DFT results

PbSnS2 (R-3m) by TM => cell volume (hexagonal axes, 12 atoms) 300.0 Å³, volume per atom 25.00 Å³
C26H22Ag2F14O4S2 (P-1) by r2SCAN+rVV10 => volume of the unit cell (70 atoms) 739.2 Å³, volume per atom 10.56 Å³
SrC2N2S2 (C2/c) by PET-OMat-S (machine-learned potential) => unit cell volume (28 atoms) 559.6 Å³
BaRaSr4S6 (C2/m) by HSE06 => unit cell volume 712.4 Å³, number of formula units Z 2